* Hf4In2CN (space group P-3m1), neutral N vacancy: DFT-r2SCAN total magnetic moment change ΔM upon vacancy formation 0.00 μ_B
* Al₂₂GdO₃₄ (space group P-1), neutral vacant O site: DFT-r2SCAN total magnetic moment change ΔM upon vacancy formation 0.00 μ_B
* ZrPdO₄ (space group P2/c), neutral vacant O site: DFT-r2SCAN total magnetic moment change ΔM upon vacancy formation 0.00 μ_B